With r2SCAN+rVV10, we obtain for Cs2Ac2PaS6 [C2/m] a site-projected magnetic moment of Pa of 0.91 μ_B.
With PET-OMAD-S (machine-learned potential), we obtain for Ti2W3 [R-3m, rhombohedral] a cell volume per atom of 16 Å^3/atom.